Calculated properties

We ran r2SCAN+U+rVV10 on hexagonal Tl3Cr2Cl9 (space group P6_3/mmc) and found that its electron mass (in the ab plane) is 3.0 m_e.

When monoclinic AgHfO(AsO4) (space group C2/c) is calculated with r²SCAN, the electron mass (along b) is 0.37 m_e, the electron mass (at 12° from the normal to the bc plane) is 0.46 m_e and the electron mass (at 12° from c) is 0.59 m_e.

We ran r2SCAN+rVV10 on monoclinic RbKBeBr4 (space group P2_1/m) and found that its electron mass (at 17° from c) is 0.35 m_e, its electron mass (at 17° from the normal to the bc plane) is 0.36 m_e and its electron mass (along b) is 0.37 m_e.

When monoclinic Tl3YU2Se6 (space group C2/m) is calculated with r2SCAN+rVV10, the electron mass (along b) is 0.63 m_e, the electron mass (at 2° from a) is 0.74 m_e and the electron mass (at 2° from the normal to the ab plane) is 4.1 m_e.

When monoclinic SrBr2·2H2O (space group C2/m) is calculated with r2SCAN+rVV10, the electron mass (at 26° from [101]) is 0.37 m_e, the electron mass (along b) is 0.40 m_e and the electron mass (at 6° from [10−1]) is 0.45 m_e.

We ran r2SCAN+rVV10 on monoclinic C14H19N2O2 (space group Cc) and found that its electron mass (at 4° from c) is 15 m_e, its electron mass (along b) is 22 m_e and its electron mass (at 4° from the normal to the bc plane) is 47 m_e.

We ran r2SCAN+rVV10 on tetragonal Ba2OTe (space group P4/nmm) and found that its electron mass (in the ab plane) is 0.30 m_e and its electron mass (along c) is 0.99 m_e.

When C19H12CoN4O4 (space group Cc) is calculated with r2SCAN+rVV10, the electron mass (at 5° from c) is 1.9 m_e, the electron mass (at 5° from the normal to the bc plane) is 5.5 m_e and the electron mass (along b) is 8.2 m_e.